DFT results

rhombohedral K2ZrO6H6 (space group R-3)
functional: r²SCAN
energy above hull: 5 meV/atom
cohesive energy: 4.35 eV/atom
density: 2.82 g/cm³

orthorhombic Ga2Sr3P4 (space group Pnnm)
functional: r2SCAN+rVV10
energy above hull: 25 meV/atom
cohesive energy: 3.93 eV/atom
density: 3.92 g/cm³
experiment: Ga2Sr3P4 (monoclinic, C2/c): density = 3.931 g/cm³ (single crystal, 200 K, X-ray density)

NbFeIrZn (space group F-43m)
functional: r²SCAN
energy above hull: 77 meV/atom
cohesive energy: 5.20 eV/atom
density: 11.73 g/cm³
formation energy with spin-orbit coupling: -0.276 eV/atom

Sc2S2IBr (space group Pmm2)
functional: r2SCAN+rVV10
energy above hull: 3 meV/atom
cohesive energy: 4.91 eV/atom
density: 3.65 g/cm³
formation energy with spin-orbit coupling: -1.985 eV/atom

monoclinic PaErSr2S6 (space group P2_1/c)
functional: r2SCAN+rVV10
remark: 4f levels left out
energy above hull: 0.0 meV/atom
density: 4.97 g/cm³
formation energy with spin-orbit coupling: -2.252 eV/atom

triclinic Ac2B4O9 (space group P-1)
functional: r²SCAN
energy above hull: 27 meV/atom
cohesive energy: 6.92 eV/atom
density: 6.43 g/cm³
formation energy with spin-orbit coupling: -3.093 eV/atom

Rb3CePm2S6 (space group C2/m)
functional: r2SCAN+rVV10
remark: 4f levels left out
energy above hull: 0.0 meV/atom
density: 4.21 g/cm³
net moment without the 4f moments of Pm: 1 μB per formula unit

triclinic YNaP2S6 (space group P-1)
functional: r²SCAN
energy above hull: 0.0 meV/atom
cohesive energy: 4.06 eV/atom
density: 2.68 g/cm³

AlCrSe3 (space group P21/m)
functional: r2SCAN+rVV10
energy above hull: 60 meV/atom
cohesive energy: 3.99 eV/atom
density: 4.47 g/cm³

orthorhombic K2Te2O7 (space group Imma)
functional: r²SCAN
energy above hull: 0.0 meV/atom
cohesive energy: 3.74 eV/atom
density: 4.86 g/cm³
formation energy with spin-orbit coupling: -1.350 eV/atom

rhombohedral ZrPuF6 (space group R-3m)
functional: r2SCAN+U
energy above hull: 162 meV/atom
density: 4.18 g/cm³

CuRhS2 (space group R-3m)
functional: r²SCAN
energy above hull: 47 meV/atom
cohesive energy: 4.27 eV/atom
density: 5.27 g/cm³

orthorhombic TlNa4Cl5 (space group Immm)
functional: r2SCAN+rVV10
energy above hull: 43 meV/atom
cohesive energy: 3.26 eV/atom
density: 3.26 g/cm³
formation energy with spin-orbit coupling: -1.901 eV/atom

tetragonal Hg2Rb3Cl2F5 (space group I4/mmm)
functional: r²SCAN
energy above hull: 1 meV/atom
cohesive energy: 2.95 eV/atom
density: 5.19 g/cm³
formation energy with spin-orbit coupling: -2.097 eV/atom

tetragonal tricadmium silicate (Cd3SiO5) (space group P4/nmm)
functional: r²SCAN
energy above hull: 1 meV/atom
cohesive energy: 4.34 eV/atom
density: 6.35 g/cm³

monoclinic In5AgS8 (space group C2)
functional: r2SCAN+rVV10
energy above hull: 64 meV/atom
cohesive energy: 3.60 eV/atom
density: 4.42 g/cm³
experiment: In5AgS8 (spinel, Fd-3m): density = 4.85 g/cm³ (directly measured, not X-ray)

monoclinic CrCsP2Se2S5 (space group C2)
functional: r2SCAN+rVV10
energy above hull: 0.0 meV/atom
cohesive energy: 3.64 eV/atom
density: 3.34 g/cm³

monoclinic Ag3BrCl2 (space group Cc)
functional: r2SCAN+rVV10
energy above hull: 29 meV/atom
cohesive energy: 2.83 eV/atom
density: 5.73 g/cm³

rhombohedral IrMn2Ba3O9 (space group R-3m)
functional: r2SCAN+U
energy above hull: 25 meV/atom
density: 7.07 g/cm³
formation energy with spin-orbit coupling: -2.313 eV/atom

monoclinic TlOsS2O8 (space group C2/m)
functional: r²SCAN
energy above hull: 39 meV/atom
cohesive energy: 4.42 eV/atom
density: 5.61 g/cm³
formation energy with spin-orbit coupling: -1.178 eV/atom

rhombohedral Cs2ClF (space group R-3m)
functional: r2SCAN+rVV10
energy above hull: 43 meV/atom
cohesive energy: 3.53 eV/atom
density: 4.05 g/cm³

IrSe2 (space group Pnma)
functional: r²SCAN
energy above hull: 0.0 meV/atom
cohesive energy: 4.48 eV/atom
density: 9.78 g/cm³
formation energy with spin-orbit coupling: -0.410 eV/atom

rhombohedral Sc2Zn2O5 (space group R3m)
functional: r²SCAN
energy above hull: 106 meV/atom
cohesive energy: 5.57 eV/atom
density: 4.55 g/cm³

monoclinic C11H13NO2 (space group C2)
functional: r2SCAN+rVV10
energy above hull: 185 meV/atom
cohesive energy: 4.83 eV/atom
density: 1.42 g/cm³